Formula; Symmetry; Theory; Result
CsTlRuBr6; P312; r2SCAN+rVV10 shifted to the HSE06 gap; photon energy at which the direct absorption coefficient reaches 10 μm⁻¹ 1.42 eV
cubic Cd4Be3Si3O12S; P-43n; r2SCAN shifted to the HSE06 gap; "photon energy at which the direct absorption coefficient reaches 10 μm⁻¹ 5.32 eV; direct contribution to the absorption coefficient at 589 nm 0.00 per μm; ideal PCE at 0.5 μm absorber thickness (direct transitions only) 0.0 %"
rhombohedral MgTi3O6; R-3; r2SCAN+U shifted to the HSE06 gap; photon energy at which the direct absorption coefficient reaches 10 μm⁻¹ 1.78 eV
cubic Ra2CrPaO6; Fm-3m; r2SCAN+U shifted to the HSE06 gap; "photon energy at which the direct absorption coefficient reaches 10 μm⁻¹ 5.52 eV; direct contribution to the absorption coefficient at 589 nm 0.00 per μm; ideal PCE at 0.5 μm absorber thickness (direct transitions only) 0.0 %"
cubic Fr2NaTlCl6; Fm-3m; r2SCAN+rVV10 shifted to the HSE06 gap; "photon energy at which the direct absorption coefficient reaches 10 μm⁻¹ 4.17 eV; direct contribution to the absorption coefficient at 589 nm 0.00 per μm; ideal PCE at 0.5 μm absorber thickness (direct transitions only) 1.7 %"
Cs2InCrF6; Fm-3m; r2SCAN+U shifted to the HSE06 gap; "photon energy at which the direct absorption coefficient reaches 10 μm⁻¹ 4.54 eV; direct contribution to the absorption coefficient at 589 nm 0.00 per μm; ideal PCE at 0.5 μm absorber thickness (direct transitions only) 0.0 %"
Li2O; Fm-3m; r2SCAN shifted to the HSE06 gap; "photon energy at which the direct absorption coefficient reaches 10 μm⁻¹ 7.48 eV; direct contribution to the absorption coefficient at 589 nm 0.00 per μm; ideal PCE at 0.5 μm absorber thickness (direct transitions only) 0.0 %"
AcFeIO6; P312; r2SCAN shifted to the HSE06 gap; "photon energy at which the direct absorption coefficient reaches 10 μm⁻¹ 1.47 eV; ideal PCE at 0.5 μm absorber thickness (direct transitions only) 20.1 %"
trigonal CsTlRhF6; P312; r2SCAN shifted to the HSE06 gap; photon energy at which the direct absorption coefficient reaches 10 μm⁻¹ 0.97 eV
monoclinic Rb2Sc2UTe6; C2/m; r2SCAN+rVV10 shifted to the HSE06 gap; "photon energy at which the direct absorption coefficient reaches 10 μm⁻¹ 2.44 eV; ideal PCE at 0.5 μm absorber thickness (direct transitions only) 22.1 %"
Fr2LiHoBr6; Fm-3m; r2SCAN+rVV10 shifted to the HSE06 gap; "photon energy at which the direct absorption coefficient reaches 10 μm⁻¹ 5.77 eV; direct contribution to the absorption coefficient at 589 nm 0.00 per μm; ideal PCE at 0.5 μm absorber thickness (direct transitions only) 0.0 %"
cubic Na4BaHg3F12; Im-3; r2SCAN shifted to the HSE06 gap; "photon energy at which the direct absorption coefficient reaches 10 μm⁻¹ 5.77 eV; direct contribution to the absorption coefficient at 589 nm 0.00 per μm; ideal PCE at 0.5 μm absorber thickness (direct transitions only) 0.0 %"
orthorhombic La4O4Te3; Amm2; r2SCAN shifted to the HSE06 gap; "photon energy at which the direct absorption coefficient reaches 10 μm⁻¹ 1.61 eV; ideal PCE at 0.5 μm absorber thickness (direct transitions only) 29.6 %"
cubic Rb2LiUBr6; Fm-3m; r2SCAN+U shifted to the HSE06 gap; "photon energy at which the direct absorption coefficient reaches 10 μm⁻¹ 3.01 eV; direct contribution to the absorption coefficient at 589 nm 0.00 per μm; ideal PCE at 0.5 μm absorber thickness (direct transitions only) 5.0 %"
monoclinic ZrB12H12; C2/c; r2SCAN shifted to the HSE06 gap; "photon energy at which the direct absorption coefficient reaches 10 μm⁻¹ 1.45 eV; ideal PCE at 0.5 μm absorber thickness (direct transitions only) 27.8 %"
cubic Mg3MnO4; Pm-3m; r2SCAN+U shifted to the HSE06 gap; "photon energy at which the direct absorption coefficient reaches 10 μm⁻¹ 5.40 eV; direct contribution to the absorption coefficient at 589 nm 0.00 per μm; ideal PCE at 0.5 μm absorber thickness (direct transitions only) 0.0 %"
cubic Cs2RbLuCl6; Fm-3m; r2SCAN+rVV10 shifted to the HSE06 gap; "photon energy at which the direct absorption coefficient reaches 10 μm⁻¹ 6.97 eV; direct contribution to the absorption coefficient at 589 nm 0.00 per μm; ideal PCE at 0.5 μm absorber thickness (direct transitions only) 0.0 %"
monoclinic Na2MnPa2Se6; C2/m; r2SCAN+rVV10 shifted to the HSE06 gap; photon energy at which the direct absorption coefficient reaches 10 μm⁻¹ 3.50 eV
cubic Cs2BaZnF6; Fm-3m; r2SCAN shifted to the HSE06 gap; "photon energy at which the direct absorption coefficient reaches 10 μm⁻¹ 9.30 eV; direct contribution to the absorption coefficient at 589 nm 0.00 per μm; ideal PCE at 0.5 μm absorber thickness (direct transitions only) 0.0 %"
SrMnPtO6; P312; r2SCAN shifted to the HSE06 gap; "photon energy at which the direct absorption coefficient reaches 10 μm⁻¹ 1.28 eV; ideal PCE at 0.5 μm absorber thickness (direct transitions only) 28.4 %"
cubic Cs2CuScBr6; Fm-3m; r2SCAN+rVV10 shifted to the HSE06 gap; "photon energy at which the direct absorption coefficient reaches 10 μm⁻¹ 3.70 eV; direct contribution to the absorption coefficient at 589 nm 0.00 per μm; ideal PCE at 0.5 μm absorber thickness (direct transitions only) 0.8 %"
orthorhombic LaPtO3; Pbcm; r2SCAN shifted to the HSE06 gap; "photon energy at which the direct absorption coefficient reaches 10 μm⁻¹ 1.13 eV; ideal PCE at 0.5 μm absorber thickness (direct transitions only) 29.6 %"